{"formula": "hexagonal Ba₃PN", "sg": "P6₃/mmc, no. 194", "xc": "r²SCAN+rVV10", "Bader partial charge averaged over Ba sites [e]": 1.24, "Bader partial charge averaged over P sites [e]": -1.95, "Bader partial charge averaged over N sites [e]": -1.77}